{"compound": "tetragonal YMnBi2", "space_group": "I4/mmm, No. 139", "method": "MACE-MPA-0 (machine-learned potential)", "cell volume V (16 atoms) [Å³]": 413.8}
{"compound": "B11 TiAg", "method": "PET-MAD-S 1.6 (machine-learned potential)", "volume of the unit cell (4 atoms) [Å³]": 68.91}
{"compound": "hexagonal PrRh2IrB2", "space_group": "P6/mmm, No. 191", "method": "r2SCAN+rVV10", "unit cell volume [Å³]": 243.7, "number of atoms in the cell": 18, "volume per atom [Å³]": 13.54}
{"compound": "monoclinic CaSbO2Cl", "space_group": "P2_1/m, No. 11", "method": "DFT-r2SCAN", "volume of the conventional unit cell [Å³]": 191.1, "number of formula units Z": 2}
{"compound": "La3WC3", "space_group": "Cmcm", "method": "DFT-r2SCAN", "unit cell volume [Å³]": 565.0, "number of formula units Z": 4, "volume per atom [Å³]": 20.18}
{"compound": "orthorhombic TmZn2", "space_group": "Imma, No. 74", "method": "DFT-r2SCAN", "volume of the unit cell [Å³]": 226.1, "number of formula units Z": 4}
{"compound": "cubic Pd3Al", "space_group": "Pm-3m, No. 221", "method": "DFT-r2SCAN", "unit cell volume (Z = 1) [Å³]": 58.19}
{"compound": "BaSr2Sb2", "space_group": "P-3m1", "method": "DFT-PBEsol", "unit-cell volume [Å³]": 194.8, "number of formula units Z": 1, "volume per atom [Å³]": 38.95}
{"compound": "rock-salt RbF", "space_group": "Fm-3m", "method": "DFT-r2SCAN", "volume of the unit cell [Å³]": 179.0, "number of atoms in the cell": 8, "volume per atom [Å³]": 22.38}
{"compound": "triclinic MgZnSn2P3Sb", "space_group": "P1, No. 1", "method": "DFT-r2SCAN", "unit cell volume [Å³]": 206.7, "number of formula units Z": 1}
{"compound": "rhombohedral SrGa2HfO6", "space_group": "R32, No. 155", "method": "SevenNet-0 (machine-learned potential)", "volume of the unit cell (hexagonal axes) [Å³]": 343.5, "number of formula units Z": 3, "volume per atom [Å³]": 11.45}
{"compound": "tetragonal Cu3InSe4", "space_group": "I-42m, No. 121", "method": "DFT-r2SCAN", "conventional cell volume (16 atoms) [Å³]": 355.9, "volume per atom [Å³]": 22.24}
{"compound": "orthorhombic Sr5CaSn10", "space_group": "Amm2, No. 38", "method": "SevenNet-0 (machine-learned potential)", "cell volume (32 atoms) [Å³]": 1009, "volume per atom [Å³]": 31.52}
{"compound": "hexagonal Ti2ScN", "space_group": "P6_3/mmc, No. 194", "method": "DFT-r2SCAN", "volume of the unit cell (Z = 2) [Å³]": 120.3, "volume per atom [Å³]": 15.04}
{"compound": "Fe2V4O13", "space_group": "P-1", "method": "r2SCAN+U", "unit cell volume [Å³]": 352.4, "number of formula units Z": 1}
{"compound": "TiAlRu2", "space_group": "P4/mmm", "method": "MACE-MPA-0 (machine-learned potential)", "unit cell volume (Z = 1) [Å³]": 56.35}
{"compound": "tetragonal Mo5CuAl2", "space_group": "P-4m2, No. 115", "method": "DFT-PBEsol", "unit cell volume (Z = 1) [Å³]": 117.6}
{"compound": "CaMgAu2Zn", "space_group": "F222", "method": "DFT-HSE06", "conventional cell volume [Å³]": 427.8, "number of formula units Z": 4}
{"compound": "Nb5Sb4", "space_group": "I4/m", "method": "DFT-r2SCAN", "volume of the conventional unit cell [Å³]": 386.3, "number of atoms in the cell": 18, "volume per atom [Å³]": 21.46}
{"compound": "orthorhombic Mg3Mn2O7", "space_group": "Cmc2_1, No. 36", "method": "PBE+U", "volume of the conventional unit cell (Z = 4) [Å³]": 470.9, "volume per atom [Å³]": 9.810}
{"compound": "tetragonal CaZnSb2", "space_group": "I4/mmm, No. 139", "method": "DFT-PBEsol", "unit cell volume (Z = 4) [Å³]": 393.1}
{"compound": "tetragonal AgCuHgSnSe4", "space_group": "I-4, No. 82", "method": "r2SCANh", "unit cell volume (16 atoms) [Å³]": 419.0}
{"compound": "orthorhombic ZnSnO3 (zinc metastannate)", "space_group": "Pnc2, No. 30", "method": "rigid-ion Morse (force field)", "unit cell volume (20 atoms) [Å³]": 217.7, "volume per atom [Å³]": 10.88}
{"compound": "orthorhombic Sc2IrCrO8", "space_group": "Cmmm, No. 65", "method": "DFT-PBEsol", "volume of the unit cell [Å³]": 264.6, "number of formula units Z": 2}